Simulation summary

| formula | symmetry | theory | result |
|---|---|---|---|
| WO2F | Pc | r2SCAN+U | 11 component of the elastic stiffness tensor in Voigt notation 97.6 GPa; 12 component of the elastic stiffness tensor in Voigt notation 49.2 GPa; 13 component of the elastic stiffness tensor in Voigt notation 1.5 GPa; 22 component of the elastic stiffness tensor in Voigt notation 98.5 GPa; 23 component of the elastic stiffness tensor in Voigt notation -5.1 GPa; 33 component of the elastic stiffness tensor in Voigt notation 462 GPa |
| UWB4 | Cmmm | r²SCAN | 44 component of the elastic stiffness tensor in Voigt notation 235 GPa; 55 component of the elastic stiffness tensor in Voigt notation 234 GPa; 66 component of the elastic stiffness tensor in Voigt notation 217 GPa |
| GaMg2Y3 | P-3m1 | r²SCAN | 11 component of the elastic stiffness tensor in Voigt notation 111 GPa; 12 component of the elastic stiffness tensor in Voigt notation 30.7 GPa; 13 component of the elastic stiffness tensor in Voigt notation 16.2 GPa; 33 component of the elastic stiffness tensor in Voigt notation 118 GPa; 44 component of the elastic stiffness tensor in Voigt notation 28.9 GPa; 14 component of the elastic stiffness tensor in Voigt notation 16.1 GPa |
| Y2InTe4 | Fd-3m | r2SCAN+rVV10 | 11 component of the elastic stiffness tensor in Voigt notation 47.9 GPa; 12 component of the elastic stiffness tensor in Voigt notation 33.2 GPa; 44 component of the elastic stiffness tensor in Voigt notation 12.4 GPa |
| SrNa6I8 | Fm-3m | r2SCAN+rVV10 | 11 component of the elastic stiffness tensor in Voigt notation 34.1 GPa; 12 component of the elastic stiffness tensor in Voigt notation 7.3 GPa; 44 component of the elastic stiffness tensor in Voigt notation 7.8 GPa |
| Zn2SiO5 | Imm2 | r²SCAN | 44 component of the elastic stiffness tensor in Voigt notation 18.2 GPa; 55 component of the elastic stiffness tensor in Voigt notation 37.4 GPa; 66 component of the elastic stiffness tensor in Voigt notation 31.2 GPa |
| ordered Mg0.5Zn0.5Se | Pmn2_1 | r2SCAN+rVV10 and r2SCAN | 44 component of the elastic stiffness tensor in Voigt notation 31.8 GPa; 55 component of the elastic stiffness tensor in Voigt notation 30.7 GPa; 66 component of the elastic stiffness tensor in Voigt notation 12.8 GPa |
| Mn2MgBr6 | C2/m | r2SCAN+U+rVV10 | 11 component of the elastic stiffness tensor in Voigt notation 28.2 GPa; 12 component of the elastic stiffness tensor in Voigt notation 14.3 GPa; 13 component of the elastic stiffness tensor in Voigt notation 19.5 GPa; 22 component of the elastic stiffness tensor in Voigt notation 61.3 GPa; 23 component of the elastic stiffness tensor in Voigt notation 12.4 GPa; 33 component of the elastic stiffness tensor in Voigt notation 35.6 GPa |